MoCoB (100) surface [Pnma, no. 62], Mo-terminated, with Mo beneath and, on the other side, Co-terminated, with B beneath / r²SCAN / mean surface energy 3.86 J/m² / mean tensile surface stress averaged over directions 4.3 N/m
Ba$_2$Zn$_2$As$_2$O [P6$_3$/mmc, no. 194] / r²SCAN / mean electron mass 0.09 electron masses
Y$_2$ScGaN$_4$ [Pmmm, no. 47] / r²SCAN+rVV10 / mean electron mass 0.23 electron masses
Na2UI6 [No. 148] / r²SCAN+rVV10 shifted to the HSE06 gap / refractive index at long wavelengths 1.95 / electronic permittivity 3.82 / refractive index at 589 nm 2.02 / birefringence at long wavelengths 0.008 / birefringence at 589 nm 0.014 / onset of direct absorption at 1 per μm 2.70 eV
Ge$_5$As$_2$Te$_8$ [P$\bar{3}$m1, no. 164], V$_\text{Te}^{×}$ center, Wyckoff 2d, x = 1/3, y = 2/3, z = 0.32, tellurium-rich growth / r²SCAN+rVV10 (remark: Another defect let the crystal relax to a form that is 7 meV per atom lower, so the crystal is unstable at 0 K, and these numbers are for the undistorted form) / unrelaxed formation energy 2.41 eV / change of net moment 0.0 μB
Sc$_4$Zr$_2$N$_3$S$_3$ [C2/c, no. 15] / r²SCAN / nearest neighbours (Sc–N) 2.24 Å / nearest neighbours (Zr–N) 2.26 Å / nearest neighbours (Sc–S) 2.62 Å
ZrPtAl [P$\bar{6}$2c, no. 190] / r²SCAN / volume 17.7 Å³ per atom
MgHfO$_3$ [R3c, no. 161] / r²SCAN / calculated band gap 5.98 eV
Ca$_4$Ru$_6$O$_{19}$ [I23, no. 197] / HSE06 / calculated band gap 1.78 eV
CaCu6Sn2 [P4/mmm] / r²SCAN / field gradient Vzz (Ca) 0.40 ×10²¹ V/m² / field gradient's asymmetry (Ca) 0.00 / quadrupole coupling size (Ca) 0.395 MHz / highest NQR line (Ca) 0.085 MHz / field gradient Vzz (Sn) 9.75 ×10²¹ V/m² / field gradient's asymmetry (Sn) 0.00
P42/mnm ZnF2(110) on Pnnm PtO2(110) / r²SCAN+rVV10 / work of separation 2.13 J/m² / shortest distance across 1.96 Å / interface dipole -0.452 eV
In$_6$Sn$_8$S$_{19}$ [P1, no. 1], 119Sn Mössbauer resonance / r²SCAN / mean isomer shift against CaSnO3 or SnO2 3.07 mm/s